Ba1 Bi1 O6 Sb1 Sr1 in R3, No. 146 / DFT-r2SCAN / crystallographic density Dx 7.08 g/cc
Fe6 Hf1 Mo1 Ta1 in I41md, No. 109 / DFT-r2SCAN / crystallographic density Dx 10.68 g/cc / formation energy with respect to competing phases 73 meV atom⁻¹ / atomization energy per atom 5.39 eV atom⁻¹ / DOS at EF 0.67 per eV per atom
Br1 Ca1 Cl4 Na1 Sn1 in P21/c, No. 14 / r2SCAN+rVV10 / crystallographic density Dx 3.33 g/cc / formation energy with respect to competing phases 22 meV atom⁻¹ / atomization energy per atom 3.65 eV atom⁻¹
Bi2 Te5 V1 in C2/m, No. 12 / r2SCAN+rVV10 / crystallographic density Dx 7.16 g/cc / formation energy with respect to competing phases 42 meV atom⁻¹ / atomization energy per atom 3.15 eV atom⁻¹
B1 Li5 O4 in Pmmn, No. 59 / DFT-r2SCAN / crystallographic density Dx 2.29 g/cc / formation energy with respect to competing phases 50 meV atom⁻¹ / atomization energy per atom 4.78 eV atom⁻¹
a-As18Ge14Ga6Se62 / r2SCAN+rVV10 (remark: a learned potential made the glass) / dens. 4.348 g/cc / Young's modulus 17.480 GPa / average coordination number Z 2.630 / average nearest-neighbor bond length 2.406 angstrom / ΔE_form -0.192 eV atom⁻¹
Hg1 Ra2 Sn1 in Fm-3m, No. 225 / DFT-r2SCAN / crystallographic density Dx 7.84 g/cc / formation energy with respect to competing phases -26 meV atom⁻¹ / atomization energy per atom 2.30 eV atom⁻¹
SmTaO4 in P2/c / DFT-r2SCAN / crystallographic density Dx 8.50 g/cc / formation energy with respect to competing phases -67 meV atom⁻¹ [measured: SmTaO4 (C2/c): density = 8.55 g/cm³ (X-ray diffraction)]
Al3 In3 S8 Si1 in P4222, No. 93 / r2SCAN+rVV10 / crystallographic density Dx 3.34 g/cc / formation energy with respect to competing phases 23 meV atom⁻¹ / atomization energy per atom 4.18 eV atom⁻¹
Al1 Bi2 Ga2 In1 Sb2 in Pmm2, No. 25 / DFT-r2SCAN / crystallographic density Dx 6.11 g/cc / formation energy with respect to competing phases 23 meV atom⁻¹ / atomization energy per atom 2.79 eV atom⁻¹ / DOS at EF 0.00 per eV per atom
Ba1 Be1 Te2 in I-42d, No. 122 / DFT-r2SCAN / crystallographic density Dx 5.29 g/cc / formation energy with respect to competing phases 139 meV atom⁻¹ / atomization energy per atom 3.75 eV atom⁻¹
Al1 C1 Hf1 in P3, No. 143 / DFT-r2SCAN / crystallographic density Dx 8.63 g/cc / formation energy with respect to competing phases 41 meV atom⁻¹ / atomization energy per atom 6.56 eV atom⁻¹ / DOS at EF 0.11 per eV per atom
amorphous Ta84Si16 oxide / r2SCAN+rVV10 (remark: a learned potential made the glass) / dens. 6.430 g/cc / Young's modulus 79.120 GPa / cation coordination number (mean) 5.198 / average nearest-neighbor bond length 1.900 angstrom / ΔE_form -3.004 eV atom⁻¹
Ca3 O7 Ti2 in Cmcm, No. 63 / DFT-r2SCAN / crystallographic density Dx 3.82 g/cc [measured: Ca3 O7 Ti2 (Cmc21): density = 3.75 g/cm³ (annealed at 1200 C)]
As2 Se3 Y4 in Immm, No. 71 / r2SCAN+rVV10 / crystallographic density Dx 5.13 g/cc / formation energy with respect to competing phases 21 meV atom⁻¹ / atomization energy per atom 5.52 eV atom⁻¹
amorphous 79SiO2–21MgO (mol%) / r2SCAN+rVV10 (remark: a learned potential made the glass) / dens. 2.380 g/cc / Young's modulus 69.142 GPa / cation coordination number (mean) 4.070 / average nearest-neighbor bond length 1.707 angstrom / ΔE_form -2.954 eV atom⁻¹